formula	space group	system	method	remark	donor transition level of the dopant below the conduction-band minimum [eV]	acceptor level position above E_v [eV]	deepest defect level measured from the nearest band edge [eV]
Li2PbS2	P-3m1, no. 164	point defect Cl_{S}	r²SCAN, against HSE06's band edges	with a trapped carrier that spread in a larger cell	0.52	2.07	0.52